First-principles data

Task: estimate the r²SCAN result for thulium gold antimonide (Tm3Au3Sb4) in I-43d (at 300 kelvin).
Answer: Λ_median of heat-carrying phonons 41 nm, κ-weighted median phonon speed 1.7 km/s and κ-weighted median phonon relaxation time 22 ps

Q: What does r²SCAN give for intermetallic Sc3Co2Ga7 in P2/m?
A: The N(EF) is 0.45 per eV per atom.

Q: What does r²SCAN give for Li2CuSbS4 in Pc (+2% biaxial strain in the (001) plane)?
A: The threshold energy for strong absorption (10 per micrometer) is 1.663 eV, the reflectivity R(λ = 589 nm) is 21.93 %, the RI at 589 nm is 2.215, the extinction coefficient k at 589 nm is 1.007, the RI at 193 nm is 2.226 and the extinction coefficient k at 193 nm is 1.834.

Task: estimate the r2SCAN+rVV10 result for melt-quenched amorphous 57.8TiO2-35.3ZrO2-7Ta2O5 (mol%) (remark: a learned potential made the glass).
Answer: density 5.120 g/cm3, Young's modulus of elasticity 120.784 GPa, mean coordination of the cations 5.995, bond length averaged over all bonds 2.020 Å and ΔEf -3.375 eV/atom

Q: What does r2SCAN+U give for Co2(PO4)Cl in C2/c?
A: The average Bader volume per Co atom is 9.8 Å3, the average Bader volume per P atom is 2.8 Å3, the average Bader volume per O atom is 14.3 Å3 and the average Bader volume per Cl atom is 25.0 Å3.

Task: estimate the HSE06 result for rubidium neodymium telluride (RbNdTe2) in R-3m.
Answer: undoped a-axis Seebeck coefficient at 900 K -56 μV K⁻¹ and intrinsic Seebeck coefficient along the c axis at 900 K -819 μV K⁻¹

Task: estimate the PBEsol+DMFT result for an intermetallic Mn3Ga2Al2(100) slab in C2/m (8.1 Å thick film).
Answer: largest persistent d-electron local moment in the paramagnet 3.459 μB and max. instantaneous d moment 3.609 μB

Task: estimate the r2SCAN+rVV10 result for strontium iridium bismuth nitride (Sr2IrBiN) in P4/mmm.
Answer: worst-axis resistivity scaling figure of merit ρ0 × λ 49.0 ×10⁻¹⁶ Ω m²

Q: What does r²SCAN give for lanthanum tantalum oxide (La6TaO12) in R-3 (remark: may be too low, without LO-TO splitting)?
A: The upper limit of the phonon spectrum is 696 cm-1.

Task: estimate the r2SCAN+rVV10 result for Cs3KNa2I6 in C2/m.
Answer: cell volume per atom 45.2 Å³ per atom

Q: What does HSE06 give for MnGe2O6 in P42/mnm?
A: The calculated E_gap is 2.54 eV.

Task: estimate the r2SCAN+rVV10 result for silver gallium telluride (Ag5GaTe6) in C2/m.
Answer: minimum Ag–Te interatomic distance 2.77 Å and minimum Ga–Te interatomic distance 2.81 Å

Task: estimate the r2SCAN + SOC result for intermetallic Ni2Pd6Ag in P-6m2.
Answer: Ni orbital magnetic moment (spin quantization axis along c) 0.061 μB and orbital moment per Ni atom (M ∥ a) 0.069 μB

Task: estimate the r2SCAN+rVV10 result for potassium lead uranium selenide (K2Pb2USe6) in C2/m.
Answer: E_hull 57 meV per atom, energy of cohesion 3.84 eV/atom, density 5.63 g/cm3 and SOC-corrected formation energy -1.071 eV/atom

Task: estimate the PET-MAD-S 1.6 (machine-learned potential) result for Fr4ZnAsP in R3m.
Answer: E_form -0.46 eV/atom

Q: What does r2SCAN+rVV10 give for potassium trithioantimonate(III) in P213?
A: The antimony electric field gradient (Vzz) is -26.5 ×10²¹ V/m², the EFG asymmetry (Sb) is 0.00, the abs(CQ) for Sb is 348 MHz, the highest NQR transition frequency for Sb is 104 MHz, the sulfur electric field gradient (Vzz) is 14.3 ×10²¹ V/m² and the EFG asymmetry (S) is 0.11.

Q: What does r2SCAN with HSE06 band edges give for a Mg-on-Na substitution in sodium gallium oxide (Na8Ga2O7) in P21/c (Wyckoff position 4e at (-0.0, 0.23, 0.13)) (remark: further charges may be stable)?
A: The (+/0) charge transition level above the VBM is 3.90 eV and the (+/0) charge transition level below the CBM is 0.08 eV.

Q: What does r2SCAN+rVV10 give for strontium indium arsenide (Sr3In2As4) in C2/c?
A: The electron effective mass m* is 0.20 m_e.

Q: What does r2SCAN+U give for silver chromium oxide (AgCr3O8) in C2/m?
A: The E_hull is 0.0 meV per atom and the density is 4.07 g/cm3.

Q: What does r2SCAN+rVV10 give for magnesium zinc selenide (MgZn2Se3) in Cc?
A: The E_form is -1.02 eV/atom.

Q: What does r²SCAN give for intermetallic Sr2RhIrAl4 in Amm2?
A: The ⟨q_Bader⟩(Sr) is 1.34 e, the ⟨q_Bader⟩(Rh) is -3.54 e, the ⟨q_Bader⟩(Ir) is -4.20 e and the ⟨q_Bader⟩(Al) is 1.26 e.

Task: estimate the r²SCAN result for intermetallic HfNbMnFe in F-43m.
Answer: ⟨q_Bader⟩(Hf) 1.29 e, ⟨q_Bader⟩(Nb) 0.69 e, ⟨q_Bader⟩(Mn) -0.89 e and ⟨q_Bader⟩(Fe) -1.09 e

Task: estimate the r2SCAN+rVV10 result for cubic GaP(110) on a β-Ba2TiO4(10-1) substrate.
Answer: work per unit area to separate the interface into two free surfaces 0.968 J m⁻², shortest distance across the interface 1.89 Å and interface dipole barrier 1.93 eV

Task: estimate the r²SCAN result for intermetallic Sc2NiPtBi2 in Pm.
Answer: E_form -0.87 eV/atom